Simulation summary

Crystal	Space group	Functional	Plasma energy ħω_p [eV]	r.m.s. Fermi speed [×10⁵ m/s]	Product of resistivity and mean free path [×10⁻¹⁶ Ω m²]	ħω_p,min [eV]	Maximum Drude plasma frequency [eV]	ρλ along the most favorable axis [×10⁻¹⁶ Ω m²]
hexagonal V$_{4}$SiC$_{2}$As	P$\bar{6}$m2	r²SCAN	3.88	3.17	12.3	3.81	4.01	12.1
orthorhombic Y$_{4}$SbSe$_{3}$	Cmmm	r2SCAN+rVV10	4.06	6.14	19.5	3.88	4.22	17.8
monoclinic V$_{2}$MnPd$_{6}$	C2/m	r²SCAN	2.94	2.30	16.3	2.72	3.18	14.6
hexagonal TaMnGaC	P6$_{3}$mc	r²SCAN	2.69	4.25	30.7	1.20	3.18	22.2
hexagonal LiRh	P$\bar{6}$m2	r²SCAN	6.55	6.21	9.02	0.51	8.01	6.02
trigonal Zr$_{4}$Ga$_{2}$CN	P$\bar{3}$m1	r²SCAN	3.51	4.90	21.0	2.77	3.83	18.2
monoclinic Nb$_{6}$Mo$_{3}$Rh	P2$_{1}$/m	r²SCAN	4.34	4.42	12.5	4.15	4.54	11.7
tetragonal Y$_{4}$ScZn	P4/mmm	r²SCAN	2.51	2.64	22.2	0.72	3.04	15.3
triclinic Ag$_{3}$ZnIn	P$\bar{1}$	r²SCAN	6.70	11.8	13.7	6.23	7.23	12.1
tetragonal YScMg$_{2}$	P4/mmm	r²SCAN	3.75	3.78	14.5	3.58	3.84	14.2
monoclinic YAu$_{3}$Si$_{2}$	C2/m	r²SCAN	3.73	5.54	21.5	2.98	4.76	14.4
orthorhombic Ag$_{2}$BrF$_{2}$	Immm	r²SCAN	2.77	3.48	24.7	0.55	4.57	9.58